Calculated properties

| Crystal | Symmetry | Theory | Result |
|---|---|---|---|
| orthorhombic KOH | #36 | DFT (r2SCAN) | volume of the conventional unit cell (Z = 4) 163.0 Å³ |
| rhombohedral Ba$_{2}$Hg$_{4}$CdIn | #166 | DFT (r2SCAN) | unit cell volume (hexagonal axes, 24 atoms) 701.3 Å³ |
| cubic TiPtSi | #216 | PET-OMat-S (machine-learned potential) | unit cell volume (Z = 4) 204.9 Å³ |
| rhombohedral Ru$_{2}$Te$_{3}$ | #148 | PET-OMat-S (machine-learned potential) | unit cell volume (hexagonal axes) 684.1 Å³; number of formula units Z 6 |
| hexagonal TaVN$_{2}$ | #187 | PET-MAD-S 1.6 (machine-learned potential) | volume of the conventional unit cell 39.04 Å³; number of formula units Z 1 |
| In3SnSi4O14 | P2 | DFT (r2SCAN) | cell volume V (22 atoms) 266.9 Å³ |
| monoclinic NbO$_{2}$ | #14 | DFT (r2SCAN) | volume of the unit cell 140.6 Å³; number of atoms in the cell 12; volume per atom 11.72 Å³ |
| LuSbO2 | C2/m | DFT-PBEsol | unit-cell volume (Z = 2) 132.3 Å³ |
| monoclinic RhNiGe$_{4}$ | #12 | DFT-PBEsol | unit cell volume (Z = 2) 192.5 Å³ |
| cubic Li$_{2}$PtF$_{6}$ | #225 | OFR2 | volume of the conventional unit cell (Z = 4) 450.7 Å³ |
| ZrTiTaB6 | P63/mmc | DFT (r2SCAN) | cell volume 167.4 Å³; number of atoms in the cell 18 |
| trigonal Cd$_{2}$PbSe$_{2}$Te | #156 | MACE-MPA-0 (machine-learned potential) | unit cell volume (6 atoms) 211.5 Å³; volume per atom 35.26 Å³ |
| B2 ScAg | Pm-3m | RPBE | volume of the unit cell 41.82 Å³; number of atoms in the cell 2; volume per atom 20.91 Å³ |
| tetragonal Rb$_{2}$PoI$_{6}$ | #87 | hybrid DFT (HSE06) | unit-cell volume (18 atoms) 851.3 Å³ |
| tetragonal Fe$_{9}$Ni$_{16}$Hg$_{4}$Bi | #123 | DFT (r2SCAN) | volume of the conventional unit cell 420.3 Å³; number of atoms in the cell 30 |
| monoclinic ordered BeSiP$_{1.5}$Sb$_{0.5}$ | #5 | SCAN+rVV10 | unit cell volume (16 atoms) 291.2 Å³ |